We ran DFT (r2SCAN) on SrPd3Te (I4mm) and found that its energy above hull is 175 meV/atom, its cohesive energy is 3.91 eV/atom, its states at Fermi level is 0.78 per eV per atom, its unenhanced Sommerfeld coefficient is 9.25 mJ/(mol K²), its density is 8.16 g/cm³ and its formation energy with spin-orbit coupling is -0.633 eV/atom. We ran DFT (r2SCAN) on K3NaZn2F9 (P-3m1) and found that its energy above hull is 3 meV/atom, its cohesive energy is 3.68 eV/atom, its states at Fermi level is 0.20 per eV per atom, its unenhanced Sommerfeld coefficient is 7.2 mJ/(mol K²) and its density is 3.59 g/cm³. When Fe3Cr2Sn(PO4)6 (P1) is calculated with r2SCAN+U, the energy above hull is 71 meV/atom, the states at Fermi level is 0.22 per eV per atom, the unenhanced Sommerfeld coefficient is 18.7 mJ/(mol K²), the density is 3.64 g/cm³ and the formation energy with spin-orbit coupling is -2.237 eV/atom. We ran DFT (r2SCAN) on A15 Zr3Sn (Pm-3n) and found that its energy above hull is 24 meV/atom, its cohesive energy is 5.48 eV/atom, its states at Fermi level is 1.00 per eV per atom, its unenhanced Sommerfeld coefficient is 9.40 mJ/(mol K²), its density is 7.28 g/cm³ and its formation energy with spin-orbit coupling is -0.399 eV/atom.